First-principles data

TiWN3 (Cmcm) / DFT-r2SCAN / density: 8.22 g cm⁻³ / crystal binding energy relative to isolated atoms: 6.35 eV per atom / total DOS at the Fermi energy: 0.13 per eV per atom
amorphous 85.1GeO2·11.5Bi2O3·3.4Al2O3 / r2SCAN+rVV10 (remark: a learned potential made the glass) / density: 4.774 g cm⁻³ / elastic modulus (E): 48.214 GPa / average number of nearest neighbors per cation: 4.402 / average bond length: 1.892 Å / formation energy E_f: -1.737 eV per atom
Mg2HfSnO6 (R3) / r2SCAN+U+rVV10 / density: 6.50 g cm⁻³
SrAu2SiTe4 (I222) / r2SCAN+rVV10 / density: 6.80 g cm⁻³